MgAg4Bi2 in P-1 by r2SCAN+rVV10 → cell volume V 1535 Å³, number of atoms in the cell 70
wurtzite mercury telluride by Stillinger-Weber (force field) → conventional cell volume 134.8 Å³, number of atoms in the cell 4, volume per atom 33.70 Å³
InAl2Sb3 in Cc by r2SCAN+rVV10 → volume of the conventional unit cell (24 atoms) 739.7 Å³
Ge3Si in P21/m by PBEsol → cell volume (8 atoms) 176.0 Å³